DFT results

At the AM05 level, HfIrCu [No. 63] shows a density of states within about 0.2 eV of the Fermi level of 0.568 states/eV per atom.

At the HSE06 level, K2SrCu2Cl6 [No. 12] shows a theoretical least direct gap of 4.14 eV and a theoretical band gap with spin-orbit coupling of 4.05 eV.

At the r²SCAN+SOC level, mobile holes (h⁺) in Ca5Al2P6 [No. 55] (remark: The undoped crystal's own electrons and holes change the coefficient by 10 μV/K or more up to 10¹⁹ per cm³ at 900 K, and the second set's often at heavier doping and lower temperature too. Those values hang on the gap, and on giving electrons and holes the same relaxation time. r2SCAN usually makes a gap too narrow. HSE06 gives these bands a gap of 1.19 eV) shows a Seebeck coefficient at 900 K (doping 1e+18 per cm³) of 182 μV/K, a Seebeck coefficient at 900 K (doping 1e+19 per cm³) of 438 μV/K, a Seebeck coefficient at 900 K (doping 1e+20 per cm³) of 260 μV/K and a Seebeck coefficient at 900 K (doping 1e+21 per cm³) of 51 μV/K.

At the r2SCAN level, Li8Mg4Hg3ZnP8 [No. 6] shows a volume of 17.7 Å³/atom.

At the r²SCAN+U level, Ba2CrTaO6 [No. 225] (for T = 600 K) shows a frequency below which heat is carried in 100 nm grains (50%) of 91 cm-1 and a frequency below which heat is carried in 100 nm grains (90%) of 345 cm-1.

At the r²SCAN+rVV10 with HSE06 band edges level, BaSrTi2O6(100) [perovskite (110)] covered by AlInP2(112) [zincblende (110)] shows a valence offset (film less substrate) of 3.04 eV and a conduction offset (film less substrate) of 1.93 eV.

At the r²SCAN and r²SCAN+rVV10 level, CsHoSiS4 [No. 19] (remark: signs depend on the cell's orientation) shows an ions' part of the Pockels coefficient (r52) of 0.54 pm/V, an ions' part of the Pockels coefficient (r63) of 0.16 pm/V and an ions' part of the Pockels coefficient (r41) of 0.08 pm/V.

At the HSE06 level, CdHgZn2Te4 [No. 115] shows a volume of 32.1 Å³/atom.

At the PBE0 level, InAl3Sb4 [No. 156] (under biaxial strain of +3% in the (11-20) plane) shows a theoretical smallest direct gap of 1.556 eV, an energy relative to the unstrained cell of 18.74 meV/atom and a mean in-plane stress, positive in tension of 3.171 GPa.

According to r2SCAN, Ba2ZnS3 [No. 62] has an electronic permittivity by r2SCAN of 5.01.

According to r²SCAN+rVV10, CsBiCl14 [No. 1] has a band centre from the valence band top (filled shells, Cl 3p) of -2.10 eV.

According to r2SCAN, SrMgAu5 [No. 119] has a shear modulus of 24.1 GPa, a Young's modulus of 66.5 GPa, a Poisson ratio of 0.38, a density of 12.9 g/cm³, a hydrostatic bulk modulus of 94.3 GPa and a universal anisotropy index of 0.74.

According to r2SCAN, La2IrCu [No. 123] has a formation energy of -0.41 eV/atom.

At the r2SCAN level, BaSrH2Se [Cmcm] shows an electron mass (along a) of 0.34 m_e, an electron mass (along c) of 0.44 m_e and an electron mass (along b) of 0.90 m_e.

At the DD-RSH-CAM level, lanthanum substituting for barium (La_Ba) in BaZnSnS4 [No. 43] (site 8a: 0 0 0.0) shows a transition level above valence band (+1/-1) of 3.16 eV and a transition level below conduction band (+1/-1) of 1.01 eV.

At the r²SCAN+rVV10 level, CsKCa2Sb2 [P4mm] (at 300 K) shows a median free path (heat carriers) of 8.7 nm, a median speed (heat carriers) of 1.7 km/s and a median lifetime (heat carriers) of 5.3 ps.

According to r²SCAN with HSE06 band edges, chlorine substituting for oxygen (Cl_O) in Sr5V3O12F [No. 176] (12i position, fractional coordinates 0.09, 0.34, 0.57) (remark: further charges may be stable) has a transition level above valence band (+1/0) of 3.65 eV and a transition level below conduction band (+1/0) of 2.01 eV.

As measured, ZnS (zinc blende, F-43m) has a band gap of 3.7 eV. According to GW (G₀W₀@r²SCAN), ZnS [No. 156] (remark: doubtful: the k-mesh, or the interpolation on it, may be too coarse) has a theoretical band gap of 3.54 eV.

According to r2SCAN, Sr3Fe2N4 [No. 52] has an electrons per atom (filled shells, Fe 3d) of 6.1, a band centre from the valence band top (filled shells, Fe 3d) of -3.70 eV, an electrons per atom (filled shells, N 2p) of 4.6 and a band centre from the valence band top (filled shells, N 2p) of -2.96 eV.

According to AM05, Mn2RhSe4 [No. 12] (parallel spin alignment) has a magnetic moment of 0.91 μB/atom.

According to r2SCAN, a-Hf15.2Nb9.8Zr6.7O68.3 (remark: a learned potential made the glass) has a static dielectric constant of 20.111.

According to r²SCAN shifted to the HSE06 gap, MgRuF6 [No. 163] has a theoretical onset above band gap of 0.08 eV, an onset of direct absorption at 10 per μm of 4.11 eV, a direct absorption at 589 nm of 0.00 per μm and an efficiency of an ideal solar cell 0.5 μm thick by direct absorption of 4.7 %.

At the r2SCAN level, KCa12Si4O18(SO4)2F [No. 166] shows a gap slope with pressure of 38.4 meV/GPa, a theoretical gap slope with log volume of -3.49 eV, a theoretical least direct gap slope with log volume of -3.43 eV and a hydrostatic bulk modulus of 91.1 GPa.

At the r2SCAN level, LaScZn17 [R3m] (remark: metallic, and in good metals electrons carry most of the heat) shows a bulk over shear modulus of 1.56, a longitudinal sound speed of 4.86 km/s, a transverse sound speed of 2.86 km/s, a mean sound speed of 3.17 km/s, a Debye temperature of 377 K and a minimum lattice thermal conductivity of 0.94 W/(m K).